When p-type transport in ScGeF₇ (P2₁/m, No. 11) is calculated with HSE06+SOC (remark: The holes are so heavy that they may hop rather than move in bands, which the calculation assumes), the Seebeck coefficient at 900 K (doping 1e+18 per cm³) is 848 μV/K, the Seebeck coefficient at 900 K (doping 1e+19 per cm³) is 650 μV/K, the Seebeck coefficient at 900 K (doping 1e+20 per cm³) is 452 μV/K and the Seebeck coefficient at 900 K (doping 1e+21 per cm³) is 255 μV/K.
When Pd5Pt2Zn (Pbam) is calculated with r2SCAN, the unscreened plasma energy of free electrons is 4.51 eV, the least unscreened plasma energy over polarisations is 4.22 eV, the plasmonic quality −ε1/ε2 at 633 nm is 0.82, the sunlight absorbed by an opaque piece is 26 %, the daylight through a 10 nm film is 22 % and the width of hyperbolic range is 0.00 eV.
We ran r2SCAN on La₆Ir₃Sn (P2₁/m, No. 11) and found that its states at the Fermi level is 0.69 per eV per atom.
When the TiNb₃N₄(221) surface (Pm-3m, No. 221) (outermost layer a half-occupied layer of Nb₂N₂, subsurface TiNbN₂) is calculated with r2SCAN, the work function is 3.96 eV.
When Sr3Cu2Sn7 (Cmmm) is calculated with r2SCAN, the permittivity at 633 nm (ε1) is -7.7 and the permittivity at 633 nm (ε2) is 18.
When a neutral Se interstitial in 2H-VSe2 (P63/mmc) (24-atom cell) is calculated with HSE06+D3(BJ) (remark: doubtful: the moment doesn't fit the electron count, so bands are partly filled on this k-mesh), the calculated gap between filled and empty levels is 0.000 eV, the net spin moment of the cell is 5.501 μB and the largest spin moment on one atom is 1.209 μB.
We ran HSE06+SOC on holes in olivine-type Mg2SiS4 (Pnma) and found that its highest power factor over relaxation time (300 K) is 4.0 ×10¹⁰ W/(m K² s), its highest power factor over relaxation time (600 K) is 12 ×10¹⁰ W/(m K² s) and its highest power factor over relaxation time (900 K) is 20 ×10¹⁰ W/(m K² s).
We ran r2SCAN on TmNi4Au (F-43m) and found that its formation energy is -0.40 eV per atom.
We ran SevenNet-0 (machine-learned potential) on NaYIn₂I₆ (R3, No. 146) and found that its elastic constant C44 is 4.96 GPa, its Poisson's ratio (Hill average) is 0.348, its longitudinal speed of sound in a polycrystal is 2.104 km/s, its transverse speed of sound in a polycrystal is 1.016 km/s and its elastic Debye temperature is 95.87 K.
When Mg6ZrTe8 (Fm-3m) is calculated with HSE06, the calculated smallest direct gap is 0.850 eV.
We ran r²SCAN+rVV10 on Bi12SnO19 (R3) and found that its density is 9.26 g/cm³, its energy above competing phases is 29 meV/atom and its cohesive energy is 4.11 eV/atom.
We ran r²SCAN+rVV10 on a vertical HgI₂/WS₂ heterostructure of monolayers and found that its binding energy is 11.4 meV/Å², its spacing is 3.54 Å and its interface dipole is 0.000368 eV.
When Ru₂GeSn (P4/mmm, No. 123) is calculated with LDA, the formation energy is -0.10 eV per atom.
We ran r2SCAN on Li₂Zr₂Ni₂GaAl (P-4m2, No. 115) and found that its calculated band gap is 0.94 eV.
When the YMnC₂(130) surface (Cmcm, No. 63) is calculated with r2SCAN, the surface energy is 1.64 J/m².
We ran r²SCAN+rVV10 with HSE06 band edges on the point defect Mg_Sb in trigonal antimony triiodide (chemical potentials set by the host's decomposition products) (remark: further charges may be stable) and found that its formation energy with Fermi level in mid gap is 0.00 eV.
We ran r²SCAN+U on MgCoMn₃O₈ (C2/m, No. 12) and found that its Curie temperature is 31 K, its mean field temperature is 65 K, its Curie Weiss temperature is 63 K, its magnon bandwidth is 17 meV, its spin wave stiffness is 4.1 meV Å² and its exchange stiffness is 0.12 pJ/m.
We ran r²SCAN with HSE06 band edges on a film of Zr₃Ir on AlAs(001) (remark: this method failed its lab check) and found that its electron barrier is 0.57 eV and its hole barrier is 1.42 eV.
We ran HSE06+SOC on n-type carriers in CaAl₂SiO₆ (Cc, No. 9) and found that its Seebeck coefficient at 900 K (doping 1e+18 per cm³) is -529 μV/K, its Seebeck coefficient at 900 K (doping 1e+19 per cm³) is -333 μV/K and its Seebeck coefficient at 900 K (doping 1e+20 per cm³) is -152 μV/K.
When C₁₂H₈N₄O (Fdd2, No. 43) is calculated with r²SCAN+rVV10, the electrons per atom (filled shells, C 2p) is 2.8, the band centre from the valence band top (filled shells, C 2p) is -4.55 eV, the electrons per atom (filled shells, H 1s) is 0.7, the band centre from the valence band top (filled shells, H 1s) is -5.30 eV, the electrons per atom (filled shells, O 2p) is 3.8 and the band centre from the valence band top (filled shells, O 2p) is -5.37 eV.
We ran r2SCAN on Fe₂PbSi (P4/mmm, No. 123) and found that its magnetic moment is 1.07 μB per atom.
We ran PBEsol on the point defect Al_Pd in B2 PdIn (1 in every 16 substituted) (remark: doubtful) and found that its substitution energy is 1.78 eV.
When the point defect Re_Mo in rhombohedral molybdenum disulfide is calculated with r²SCAN+rVV10 with HSE06 band edges, the transition level above valence band (+1/0) is 1.18 eV and the transition level below conduction band (+1/0) is 0.24 eV.
We ran r²SCAN+SOC on electrons in CsLaZnTe3 (Cmcm) and found that its Seebeck coefficient at 900 K (doping 1e+18 per cm³) is -636 μV/K, its Seebeck coefficient at 900 K (doping 1e+19 per cm³) is -438 μV/K, its Seebeck coefficient at 900 K (doping 1e+20 per cm³) is -243 μV/K and its Seebeck coefficient at 900 K (doping 1e+21 per cm³) is -90 μV/K.
We ran PBEsol+DMFT at 600 K with a fixed double counting on Ti5VCrBi (R3m) and found that its magnetic ions' share of the states at the poorer edge of the gap by DMFT, taken as 0 if there is no gap or a wide band sets it is 0.00 %.
We ran r²SCAN+rVV10 with HSE06 band edges on the point defect Hᵢ in germanium diphosphide (GeP₂) (Pbam, No. 55) (remark: further charges may be stable) and found that its zero phonon line (hole capture at charge -1) is 1.13 eV, its relaxation energy (hole capture at charge -1) is 0.61 eV, its emission peak if radiative (hole capture at charge -1) is 0.51 eV and its emission width at 300 K (hole capture at charge -1) is 0.44 eV.
We ran r2SCAN on ZnGa₃ON₃ (P1, No. 1) and found that its energy above hull is 58 meV/atom, its cohesive energy is 4.25 eV/atom and its density is 5.98 g/cm³.
We ran PET-OMat-S+D3(BJ) (machine-learned potential) on GaAl₂N₃ (I-4m2, No. 119) (-2% equibiaxial strain in (001)) and found that its energy relative to the unstrained cell is 7.970 meV/atom and its mean in-plane stress, positive in tension is -6.068 GPa.
When NaMnSb (P4/nmm) is calculated with r2SCAN, the Curie Weiss temperature is -1810 K and the slowest magnon speed is 9.7 km/s.
When Nb2Co3Ni3 (Pmmm) is calculated with r2SCAN, the permittivity at 633 nm (ε1) is 5.8 and the permittivity at 633 nm (ε2) is 51.
We ran r2SCAN on Ag₂SiTe₃ (Cc, No. 9) and found that its powder d is 239 pm/V, its largest d with pump and harmonic polarised alike is 406 pm/V and its Miller ratio is 0.255 pm/V.
As measured, Ag2MoO4 (Fd-3m) has a formation enthalpy of -839.3 kJ/mol. We ran r2SCAN on silver molybdate (Ag₂MoO₄) (Cm, No. 8) and found that its formation energy is -1.26 eV per atom.